r2SCAN gives Ru2Mg2Ge (space group I4/mmm) an average C_abs/V of a small sphere in water (λ = 700–1350 nm) of 9.0 μm² per μm³ and an average C_abs/V of a small sphere in water (λ = 400–700 nm) of 14.6 μm² per μm³.

PBEsol predicts that GaAuMg (space group P-62m) (wavelength: 633, thickness: 10) has an average C_abs/V of a small sphere in water (λ = 700–1350 nm) of 3.4 μm² per μm³ and an average interband ε2 from 800 to 2500 nm of 57.0.

r2SCAN+rVV10 gives Pd2Te4Se3 (space group P3m1) an average C_abs/V of a small sphere in water (λ = 700–1350 nm) of 3.0 μm² per μm³ and an average C_abs/V of a small sphere in water (λ = 400–700 nm) of 11.8 μm² per μm³.

r2SCAN gives NiSiTe (space group F-43m) an average C_abs/V of a small sphere in water (λ = 700–1350 nm) of 3.2 μm² per μm³ and an average C_abs/V of a small sphere in water (λ = 400–700 nm) of 12.9 μm² per μm³.

r2SCAN predicts that RuV2Si (space group F-43m) has an average C_abs/V of a small sphere in water (λ = 700–1350 nm) of 2.7 μm² per μm³ and an average C_abs/V of a small sphere in water (λ = 400–700 nm) of 5.8 μm² per μm³.

r2SCAN predicts that ReMoTi (space group P-3m1) has an average C_abs/V of a small sphere in water (λ = 700–1350 nm) of 4.2 μm² per μm³ and an average C_abs/V of a small sphere in water (λ = 400–700 nm) of 10.7 μm² per μm³.

r2SCAN gives NiCaGe (space group Pnma) an average C_abs/V of a small sphere in water (λ = 700–1350 nm) of 8.6 μm² per μm³ and an average C_abs/V of a small sphere in water (λ = 400–700 nm) of 21.7 μm² per μm³.

r2SCAN gives Y2InAl3 (space group P63/mmc) an average C_abs/V of a small sphere in water (λ = 700–1350 nm) of 5.4 μm² per μm³ and an average C_abs/V of a small sphere in water (λ = 400–700 nm) of 11.1 μm² per μm³.